First-principles data

According to HSE06 hybrid DFT, Cs₂TeI₄Cl₂ [I4/mmm] has a computed smallest direct gap of 2.40 eV, a computed E_gap with SO coupling of 1.80 eV and a computed smallest direct gap including spin–orbit coupling (SOC) of 2.13 eV. At the r2SCAN+rVV10 level, P6/mmm NbB2(0001) on P63/mmc Pr(0001) shows a work per unit area to separate the interface into two free surfaces of 3.79 J/m^2, a smallest cross-interface atomic separation of 2.59 angstrom and a contact potential difference Φ(film) − Φ(substrate) of 3.09 eV. At the r2SCAN meta-GGA level, In₅CaO₈ [F4̄3m] shows a formation energy of -1.96 eV atom⁻¹. According to r2SCAN+rVV10, AlMnAg₂Te₄ [I4̄] has a relative change in magnetic moment per unit volumetric strain, (dM/M)/(dV/V) of 0.50 and a hydrostatic bulk modulus of 47.5 GPa. At the r2SCAN+D4 level, a sheet of SbSeCl [R-3m] (1 layer) shows an energy of cleavage of 0.20 J/m^2. At the r2SCAN+rVV10 level, CdBa₂AsP [Cmc2₁] shows an avg. Bader charge (Ba) of 1.31 e, an avg. Bader charge (Cd) of 0.34 e, an avg. Bader charge (As) of -1.49 e and an avg. Bader charge (P) of -1.46 e. At the r2SCAN+rVV10 level, TiTa4S10 [R3m] shows a C11 of 196 GPa, a C12 of 68.1 GPa, a C13 of 7.4 GPa, a C33 of 47.2 GPa, a C44 of 10.2 GPa and a C14 of -2.5 GPa. At the r2SCAN meta-GGA level, beta-Nb2C [P-31m] (at 600 K) (remark: metallic, and in good metals electrons carry most of the heat; by r2SCAN, their part is 20 W/(m K) at 300 K; the lattice part leaves out scattering by electrons, so may be too high) shows a phononic part of the thermal conductivity of 20 W m⁻¹ K⁻¹, a κL (isotopically pure) of 21 W m⁻¹ K⁻¹, a lattice thermal conductivity at a crystallite size of 100 nm of 13 W m⁻¹ K⁻¹, a lattice thermal diffusivity (D_lat) of 7.4 mm²/s, a ρc_v of 2.75 MJ/(m³ K) and an anharmonic linewidth/frequency (heat-capacity-weighted, %) of 0.31. At the r2SCAN+U+rVV10 shifted to the HSE06 gap level, Tl2CuCoO4 [Fddd] shows a RI (long-wavelength limit) of 2.29, a high-frequency dielectric constant of 5.25, a RI at 589 nm of 2.59, a long-wavelength birefringence of 0.357, a birefringence Δn at 589 nm of 0.858 and a direct absorption edge (α = 1 μm⁻¹) of 1.74 eV. According to r2SCAN meta-GGA, Sc2SbSe [P63/mmc] has a bulk modulus B0 of 76 GPa. According to r2SCAN meta-GGA, CuAgGa2O4 [P2/m] has a crystal density of 6.766 g/cc, an average nearest-neighbor distance of 1.944 angstrom, a cell length a of 5.166 angstrom, a unit-cell edge length b of 2.980 angstrom, a lattice parameter c of 6.208 angstrom and an interaxial angle β in the conventional cell of 105.8 degrees. At the r2SCAN meta-GGA level, In₅ZnCa [P4/mmm] shows an absorption cross section per unit volume of a small sphere in water from 400 to 700 nm of 12 μm²/μm³ and an absorption cross section per unit volume of a small sphere in water from 700 to 1350 nm of 2.3 μm²/μm³.